Compound  Space group  Method  Spectral reflectance R(λ) at 450 nm [%]  Spectral reflectance R(λ) at 550 nm [%]  Spectral reflectance R(λ) at 633 nm [%]  Spectral reflectance R(λ) at 650 nm [%]
Y2CoGa4Ge2  I4/mmm, tetragonal  DFT-r2SCAN  50  48  49  50
Hf4Pd15Al  P4/mmm  DFT-r2SCAN  63  61  57  57